{"compound": "Be4MoV", "space_group": "P63mc, hexagonal", "method": "r2SCAN meta-GGA", "net magnetization [μB/atom]": 0.00}